First-principles data

| crystal | symmetry | theory | result |
|---|---|---|---|
| PdPt2Cu | Imma | r2SCAN | EFG tensor eigenvalue V_zz for Pd 0.93 ×10²¹ V/m²; unsigned quadrupole coupling constant (QCC) of Pd 14.9 MHz; highest pure quadrupole resonance frequency of palladium 4.16 MHz; EFG tensor eigenvalue V_zz for Cu -1.19 ×10²¹ V/m²; EFG asymmetry parameter η at the Cu site 0.65 |
| LiICl6 | C2/m | r2SCAN+rVV10 | EFG tensor eigenvalue V_zz for Li 0.132 ×10²¹ V/m²; EFG asymmetry parameter η at the Li site 0.07; unsigned quadrupole coupling constant (QCC) of Li 0.128 MHz; highest pure quadrupole resonance frequency of lithium 0.064 MHz; EFG tensor eigenvalue V_zz for I -1.98 ×10²¹ V/m²; EFG asymmetry parameter η at the I site 0.46 |
| C8H12CdN8O4 | P2_1/c | r2SCAN+rVV10 | EFG tensor eigenvalue V_zz for Cd 7.35 ×10²¹ V/m²; EFG asymmetry parameter η at the Cd site 0.92 |
| NH4CdCl3 | Pnma | r2SCAN+rVV10 | EFG tensor eigenvalue V_zz for N 0.17 ×10²¹ V/m²; EFG asymmetry parameter η at the N site 0.77; unsigned quadrupole coupling constant (QCC) of N 0.084 MHz; highest pure quadrupole resonance frequency of nitrogen 0.079 MHz; EFG tensor eigenvalue V_zz for Cd -4.21 ×10²¹ V/m²; EFG asymmetry parameter η at the Cd site 0.96 |
| RbCeTeSe | R3m | r2SCAN+rVV10 | EFG tensor eigenvalue V_zz for Se -0.21 ×10²¹ V/m²; EFG asymmetry parameter η at the Se site 0.07 |
| Rb2WBr2F4 | I4/mmm | r2SCAN+U+rVV10 | EFG tensor eigenvalue V_zz for Br 24.6 ×10²¹ V/m²; EFG asymmetry parameter η at the Br site 0.00; unsigned quadrupole coupling constant (QCC) of Br 184 MHz; highest pure quadrupole resonance frequency of bromine 91.9 MHz; EFG tensor eigenvalue V_zz for F -6.56 ×10²¹ V/m²; EFG asymmetry parameter η at the F site 0.96 |
| CoRhTeO6 | P-31c | r2SCAN+U | EFG tensor eigenvalue V_zz for Co 8.78 ×10²¹ V/m²; EFG asymmetry parameter η at the Co site 0.00; unsigned quadrupole coupling constant (QCC) of Co 89.2 MHz; highest pure quadrupole resonance frequency of cobalt 19.1 MHz; EFG tensor eigenvalue V_zz for Rh 6.22 ×10²¹ V/m²; EFG asymmetry parameter η at the Rh site 0.01 |
| CuAuTe2 | I-42d | r2SCAN+rVV10 | EFG tensor eigenvalue V_zz for Cu 0.13 ×10²¹ V/m²; EFG asymmetry parameter η at the Cu site 0.00; unsigned quadrupole coupling constant (QCC) of Cu 0.704 MHz; highest pure quadrupole resonance frequency of copper 0.352 MHz; EFG tensor eigenvalue V_zz for Te -14.6 ×10²¹ V/m²; EFG asymmetry parameter η at the Te site 0.86 |
| Rb2Ga2Te3 | C2/m | r2SCAN+rVV10 | EFG tensor eigenvalue V_zz for Ga -7.24 ×10²¹ V/m²; EFG asymmetry parameter η at the Ga site 0.03; unsigned quadrupole coupling constant (QCC) of Ga 30.0 MHz; highest pure quadrupole resonance frequency of gallium 15.0 MHz |
| Pd6GeSb2 | P-62m | r2SCAN | EFG tensor eigenvalue V_zz for Ge -2.58 ×10²¹ V/m²; EFG asymmetry parameter η at the Ge site 0.00; unsigned quadrupole coupling constant (QCC) of Ge 12.2 MHz; highest pure quadrupole resonance frequency of germanium 2.04 MHz; EFG tensor eigenvalue V_zz for Sb 12.7 ×10²¹ V/m²; EFG asymmetry parameter η at the Sb site 0.00 |
| BaBi4O6Cl2 | I4/mmm | r2SCAN+rVV10 | EFG tensor eigenvalue V_zz for Ba -29.1 ×10²¹ V/m²; EFG asymmetry parameter η at the Ba site 0.00; unsigned quadrupole coupling constant (QCC) of Ba 166 MHz; highest pure quadrupole resonance frequency of barium 83.0 MHz; EFG tensor eigenvalue V_zz for Cl -4.16 ×10²¹ V/m²; EFG asymmetry parameter η at the Cl site 0.00 |
| SrMgRu2Ge2 | P4mm | r2SCAN | EFG tensor eigenvalue V_zz for Sr -4.47 ×10²¹ V/m²; EFG asymmetry parameter η at the Sr site 0.00; unsigned quadrupole coupling constant (QCC) of Sr 32.9 MHz; highest pure quadrupole resonance frequency of strontium 5.49 MHz; EFG tensor eigenvalue V_zz for Mg -0.24 ×10²¹ V/m²; EFG asymmetry parameter η at the Mg site 0.00 |
| Ca2La2Ru | P4/mmm | r2SCAN | EFG tensor eigenvalue V_zz for La 11.2 ×10²¹ V/m²; EFG asymmetry parameter η at the La site 0.52; unsigned quadrupole coupling constant (QCC) of La 55.8 MHz; highest pure quadrupole resonance frequency of lanthanum 11.6 MHz; EFG tensor eigenvalue V_zz for Ru -10.8 ×10²¹ V/m²; EFG asymmetry parameter η at the Ru site 0.00 |
| CsTlZnF6 | Imma | r2SCAN | EFG tensor eigenvalue V_zz for Zn -4.28 ×10²¹ V/m²; EFG asymmetry parameter η at the Zn site 0.03; unsigned quadrupole coupling constant (QCC) of Zn 12.6 MHz; highest pure quadrupole resonance frequency of zinc 3.79 MHz |
| W2RhPt6 | C2/m | r2SCAN | EFG tensor eigenvalue V_zz for W 7.22 ×10²¹ V/m²; EFG tensor eigenvalue V_zz for Rh 3.63 ×10²¹ V/m²; EFG asymmetry parameter η at the Rh site 0.51 |
| TiVAl2 | P4/mmm | r2SCAN | EFG tensor eigenvalue V_zz for Ti 3.01 ×10²¹ V/m²; EFG asymmetry parameter η at the Ti site 0.00; unsigned quadrupole coupling constant (QCC) of Ti 18.0 MHz; highest pure quadrupole resonance frequency of titanium 3.85 MHz; EFG tensor eigenvalue V_zz for V 1.91 ×10²¹ V/m²; EFG asymmetry parameter η at the V site 0.00 |
| LaFe2Ni3 | P6/mmm | r2SCAN | EFG tensor eigenvalue V_zz for La 5.79 ×10²¹ V/m²; EFG asymmetry parameter η at the La site 0.00; unsigned quadrupole coupling constant (QCC) of La 28.9 MHz; highest pure quadrupole resonance frequency of lanthanum 6.19 MHz; EFG tensor eigenvalue V_zz for Fe -8.36 ×10²¹ V/m²; EFG asymmetry parameter η at the Fe site 0.00 |
| RbAgTe | P6_3/mmc | r2SCAN+rVV10 | EFG tensor eigenvalue V_zz for Te -22.3 ×10²¹ V/m²; EFG asymmetry parameter η at the Te site 0.00 |
| YPdZn2 | Cmcm | r2SCAN | EFG tensor eigenvalue V_zz for Zn -2.36 ×10²¹ V/m²; EFG asymmetry parameter η at the Zn site 0.82; unsigned quadrupole coupling constant (QCC) of Zn 6.96 MHz; highest pure quadrupole resonance frequency of zinc 1.90 MHz |
| Ca5Ag4Ga | P4/mmm | r2SCAN | EFG tensor eigenvalue V_zz for Ga -4.61 ×10²¹ V/m²; EFG asymmetry parameter η at the Ga site 0.00; unsigned quadrupole coupling constant (QCC) of Ga 19.1 MHz; highest pure quadrupole resonance frequency of gallium 9.53 MHz |
| YHf2Sn | Cmcm | r2SCAN | EFG tensor eigenvalue V_zz for Y -3.38 ×10²¹ V/m²; EFG asymmetry parameter η at the Y site 0.02; EFG tensor eigenvalue V_zz for Sn 0.83 ×10²¹ V/m²; EFG asymmetry parameter η at the Sn site 0.75 |
| La2NiIr4As3 | P-4m2 | r2SCAN | EFG tensor eigenvalue V_zz for La -2.21 ×10²¹ V/m²; unsigned quadrupole coupling constant (QCC) of La 11.0 MHz; highest pure quadrupole resonance frequency of lanthanum 2.33 MHz; EFG tensor eigenvalue V_zz for Ni -0.96 ×10²¹ V/m²; EFG asymmetry parameter η at the Ni site 0.06 |
| HoAgSe2 | P2_12_12_1 | r2SCAN | EFG tensor eigenvalue V_zz for Ag 6.52 ×10²¹ V/m²; EFG asymmetry parameter η at the Ag site 0.18 |
| Cs4U(SCN)8 | P4/n | r2SCAN+rVV10 | EFG tensor eigenvalue V_zz for Cs 6.56 ×10²¹ V/m²; EFG asymmetry parameter η at the Cs site 0.65; unsigned quadrupole coupling constant (QCC) of Cs 0.544 MHz; highest pure quadrupole resonance frequency of cesium 0.111 MHz |
| Ta6Mo2Rh | C2/m | r2SCAN | EFG tensor eigenvalue V_zz for Mo -4.76 ×10²¹ V/m²; EFG asymmetry parameter η at the Mo site 0.21; unsigned quadrupole coupling constant (QCC) of Mo 2.53 MHz; highest pure quadrupole resonance frequency of molybdenum 0.754 MHz; EFG tensor eigenvalue V_zz for Rh 3.48 ×10²¹ V/m²; EFG asymmetry parameter η at the Rh site 0.20 |
| C6H10N3O11P2Tb | C2/c | r2SCAN+rVV10 | EFG tensor eigenvalue V_zz for P 4.00 ×10²¹ V/m²; EFG asymmetry parameter η at the P site 0.25 |
| CoCrN2 | I-42d | r2SCAN | EFG tensor eigenvalue V_zz for Co 1.18 ×10²¹ V/m²; EFG asymmetry parameter η at the Co site 0.00; unsigned quadrupole coupling constant (QCC) of Co 12.0 MHz; highest pure quadrupole resonance frequency of cobalt 2.58 MHz; EFG tensor eigenvalue V_zz for Cr -1.45 ×10²¹ V/m²; EFG asymmetry parameter η at the Cr site 0.00 |
| Ag2InGeS4 | I-4 | r2SCAN | EFG tensor eigenvalue V_zz for In -0.90 ×10²¹ V/m²; EFG asymmetry parameter η at the In site 0.00; unsigned quadrupole coupling constant (QCC) of In 16.7 MHz; highest pure quadrupole resonance frequency of indium 2.79 MHz; EFG tensor eigenvalue V_zz for Ge -0.43 ×10²¹ V/m²; EFG asymmetry parameter η at the Ge site 0.00 |
| SrAu4Al8Si | P4mm | r2SCAN | EFG tensor eigenvalue V_zz for Sr 5.28 ×10²¹ V/m²; EFG asymmetry parameter η at the Sr site 0.00; unsigned quadrupole coupling constant (QCC) of Sr 39.0 MHz; highest pure quadrupole resonance frequency of strontium 6.49 MHz; EFG tensor eigenvalue V_zz for Si -0.88 ×10²¹ V/m²; EFG asymmetry parameter η at the Si site 0.00 |
| MoMn4Ga | F-43m | r2SCAN | EFG tensor eigenvalue V_zz for Mo -1.38 ×10²¹ V/m²; EFG asymmetry parameter η at the Mo site 0.00; unsigned quadrupole coupling constant (QCC) of Mo 0.737 MHz; highest pure quadrupole resonance frequency of molybdenum 0.221 MHz; EFG tensor eigenvalue V_zz for Mn -3.70 ×10²¹ V/m²; EFG asymmetry parameter η at the Mn site 0.62 |
| InF4 | C2/m | r2SCAN+rVV10 | EFG tensor eigenvalue V_zz for In 4.40 ×10²¹ V/m²; EFG asymmetry parameter η at the In site 0.28; unsigned quadrupole coupling constant (QCC) of In 82.2 MHz; highest pure quadrupole resonance frequency of indium 13.6 MHz |
| CuPtTe4 | P2/m | r2SCAN+rVV10 | EFG tensor eigenvalue V_zz for Cu -0.83 ×10²¹ V/m²; EFG asymmetry parameter η at the Cu site 0.55; unsigned quadrupole coupling constant (QCC) of Cu 4.43 MHz; highest pure quadrupole resonance frequency of copper 2.32 MHz |